Computed values

r²SCAN predicts that Tb3SmLi4Se8 (#166) has a m* of holes parallel to the (001) plane of 1.9 m_e and a m*h,∥c of 0.35 m_e.
r²SCAN predicts that In3Ir2Hf3 (#189) has a Hf-5d N(EF) per eV per Hf atom of 0.31, an Ir-5d N(EF) per eV per Ir atom of 0.38, an In-5s N(EF) per eV per In atom of 0.023 and an In-5p N(EF) per eV per In atom of 0.14.